- Ca2YRh [Amm2]: r²SCAN+rVV10 energy above the convex hull 122 meV/atom, cohesive energy 3.96 eV atom⁻¹, DOS at the Fermi level 0.58 per eV per atom, unrenormalized Sommerfeld coefficient γ0 5.48 mJ/(mol K²), density ρ 3.63 g/cm3
- BaTi2HfO6 [P4/mmm]: PBEsol+DMFT Sommerfeld parameter γ 16.18 mJ/(mol K²)
- La3PtSn3 [C2/m]: DFT (r2SCAN) energy above the convex hull 19 meV/atom, cohesive energy 4.90 eV atom⁻¹, DOS at the Fermi level 0.52 per eV per atom, unrenormalized Sommerfeld coefficient γ0 8.54 mJ/(mol K²), density ρ 7.96 g/cm3, spin-orbit-corrected formation energy per atom -1.000 eV atom⁻¹
- Pd2Pt12B5 [C2/m]: DFT (r2SCAN) energy above the convex hull 55 meV/atom, cohesive energy 5.85 eV atom⁻¹, DOS at the Fermi level 0.51 per eV per atom, unrenormalized Sommerfeld coefficient γ0 23.0 mJ/(mol K²), density ρ 16.6 g/cm3, spin-orbit-corrected formation energy per atom -0.169 eV atom⁻¹
- Rb3OI [P63/mmc]: r²SCAN+rVV10 S_vib(50 K) 64.0 J/(mol K), S_vib(100 K) 126.5 J/(mol K), S_vib(200 K) 202.5 J/(mol K), S_vib(298 K) 250.0 J/(mol K), S_vib(600 K) 336.0 J/(mol K), S_vib(1000 K) 399.0 J/(mol K)
- BiCu3S4 [I-42m]: DFT (r2SCAN) energy above the convex hull 35 meV/atom, cohesive energy 3.52 eV atom⁻¹, DOS at the Fermi level 0.57 per eV per atom, unrenormalized Sommerfeld coefficient γ0 10.72 mJ/(mol K²), density ρ 5.42 g/cm3, spin-orbit-corrected formation energy per atom -0.261 eV atom⁻¹
- spinel HgAl2Se4: DFT (r2SCAN) heat capacity Cv at 50 K 54.6 J/(mol K), heat capacity Cv at 100 K 109.2 J/(mol K), heat capacity Cv at 200 K 151.2 J/(mol K), heat capacity Cv at 298 K 163.1 J/(mol K), heat capacity Cv at 600 K 171.5 J/(mol K), heat capacity Cv at 1000 K 173.6 J/(mol K)
- amorphous 62.8SiO2-13.4B2O3-20.9CaO-2.9Al2O3 (mol%): r²SCAN+rVV10 (remark: a learned potential made the glass) vibrational entropy at 300 K 1.79 k_B per atom, zero-point energy (ZPE) 103 meV/atom